When orthorhombic Rb₃Li₃Zn₂CdS₆ [#22] is calculated with GGA-PBEsol, the volume of the unit cell is 1305 Å³ and the number of formula units Z is 4. We ran r2SCAN+U on triclinic KFe₂Ge₄O₁₁(OH) [#2] and found that its volume of the conventional unit cell is 430.0 Å³ and its number of atoms in the cell is 40. When tetragonal Pt₅AlGe [#123] is calculated with r2SCAN-L, the unit cell volume (Z = 1) is 111.2 Å³. We ran r²SCAN on tetragonal Cr₃Mn₂N [#76] and found that its unit cell volume is 288.7 Å³, its number of formula units Z is 4 and its volume per atom is 12.03 Å³. We ran r²SCAN on tetragonal Ag₂AuIn [#123] and found that its cell volume V is 73.52 Å³ and its number of atoms in the cell is 4. When cubic ZrSc₃N₄ [#221] is calculated with PET-OMAD-S (machine-learned potential), the volume of the unit cell (Z = 1) is 90.10 Å³. We ran PBE+U on orthorhombic Gd₂Fe₇P₄ [#31] and found that its conventional cell volume is 354.6 Å³ and its number of atoms in the cell is 26. When cubic Mg₂Cu₆B [#225] is calculated with LDA, the unit cell volume is 430.2 Å³, the number of atoms in the cell is 36 and the volume per atom is 11.95 Å³. When hexagonal ScCuPb [#186] is calculated with r²SCAN, the unit cell volume (Z = 2) is 120.6 Å³ and the volume per atom is 20.10 Å³. We ran r2SCAN+rVV10 on monoclinic C₁₄H₂₂O₂ [#4] and found that its volume of the unit cell is 569.2 Å³, its number of formula units Z is 2 and its volume per atom is 7.490 Å³. When cubic VCoSi [#216] is calculated with PET-OMat-S (machine-learned potential), the unit cell volume (Z = 4) is 159.3 Å³. When tetragonal NiAu₃ [#139] is calculated with TM, the cell volume V is 123.6 Å³ and the number of atoms in the cell is 8.